DFT results

Within r2SCAN, AuMn7N2 (space group P4/mmm, #123) is found to have a net spin moment (with spin-orbit coupling) of 16.92 μB per formula unit. Within r2SCAN, La5Sn3Br (space group P63/mcm) is found to have a rms displacement along one axis at 298 K (La) of 0.103 Å, a rms displacement along one axis at 298 K (Sn) of 0.101 Å and a rms displacement along one axis at 298 K (Br) of 0.098 Å. BaGa2O4 (space group Fd-3m) was studied in PBEsol, where its mean electron effective mass equals 0.28 m_e. Within PBEsol, Br substituting for S (3-fold site) in Ag2Cr2SiS6 (space group C2/m) (1 in 18) (remark: not the ground state) is found to have a net spin moment of the cell of 17 μB and a largest spin moment on one atom of 2.587 μB.